DFT results

When a (001)-oriented Tl4Ta2S11 surface in P-1, triclinic (outermost layer S, subsurface Tl) is calculated with r2SCAN+rVV10, the surface energy is 0.28 J/m².

We ran r2SCAN on a (301)-oriented Co8Ge surface in I4/mmm, tetragonal (outermost layer Co8Ge, subsurface Co8Ge) and found that its surface energy is 1.97 J/m².

We ran r2SCAN on a (2-1-19)-oriented CuAsO3 surface in R-3, rhombohedral (outermost layer CuAsO2 (out of Cu2As2O5), subsurface O) and found that its surface energy is 0.31 J/m².

When a (011)-oriented AgTaS3 surface in Cmcm, orthorhombic (outermost layer a half layer of S, subsurface S) is calculated with r2SCAN, the surface energy is 0.30 J/m².

We ran PBEsol on the (201) surface of Y3RuGe2 in Pnma and found that its surface energy is 1.19 J/m².

We ran r2SCAN on the (110) surface of CoNiSi4 in I41/amd (no spin) and found that its surface energy is 1.75 J/m².

We ran r2SCAN on a (111)-oriented MnGaGe surface in P4/nmm, tetragonal (outermost layer GaGe, subsurface 2 Mn) and found that its surface energy is 0.93 J/m².

When the (010) surface of Co5CdIn10 in Pm is calculated with r2SCAN, the surface energy is 0.82 J/m².

When the (112) surface of Sr2ZnAl7 in P-4m2 is calculated with r2SCAN, the surface energy is 0.87 J/m².

We ran r2SCAN on a (100)-oriented KTlRe2O8 surface in P1, triclinic and found that its surface energy is 0.14 J/m².

We ran PBEsol on the (110) surface of Ba3Zn4Ge2 in C2/m (4.1 Å film) and found that its surface energy is 0.61 J/m².

We ran r2SCAN+U on a (110)-oriented GeWO4 surface in P213, cubic and found that its surface energy is 0.25 J/m².

When a (10-11)-oriented alpha-quartz germania surface in P3121, trigonal (6.9 Å film) is calculated with MACE-MPA-0 (machine-learned potential), the surface energy is 1.11 J/m².

When a (102)-oriented Al2GeS surface in I-42d, tetragonal is calculated with r2SCAN, the surface energy is 0.82 J/m².

When a (21-30)-oriented ZnBe3Te4 surface in P63mc, hexagonal is calculated with r2SCAN, the surface energy is 0.36 J/m².

When a (010)-oriented RaNbO3 surface in Cmcm, orthorhombic is calculated with r2SCAN+rVV10, the surface energy is 0.45 J/m².

We ran r2SCAN+rVV10 on a (130)-oriented LiSnSe2 surface in Cm, monoclinic and found that its surface energy is 0.47 J/m².

We ran r2SCAN on a (11-20)-oriented NiGeO3 surface in R-3, rhombohedral (4.9 Å film) and found that its surface energy is 1.62 J/m².

When a (1-20) slab of phosphorus (P) in P-1, triclinic is calculated with r2SCAN+rVV10, the surface energy is 0.14 J/m².

When a (031)-oriented Hf2Ta6MoSn3 surface in Cccm, orthorhombic is calculated with r2SCAN, the surface energy is 1.85 J/m².

We ran N12 on a (100)-oriented Ni7Ge2Si surface in I4/mmm, tetragonal (7.2 Å film) (remark: doubtful: it includes the strain energy of another functional's geometry) and found that its surface energy is 1.47 J/m².

When a (101)-oriented ZrNiSi surface in Pnma, orthorhombic (no spin) is calculated with r2SCAN, the surface energy is 2.08 J/m².

When a (310)-oriented TaZn3 surface in Pm-3m, cubic is calculated with r2SCAN, the surface energy is 2.16 J/m².

We ran r2SCAN+rVV10 on a (0001)-oriented AgScP2Se6 surface in P-31c, trigonal and found that its surface energy is 0.14 J/m².